Computed values

Crystal & Space group & Functional & Frequency of the lowest Γ-point optical mode [cm-1] \\
\hline
monoclinic Li5Ni5Sn2O12 (lithium nickel tin oxide) & #5 & r2SCAN+U & 92 \\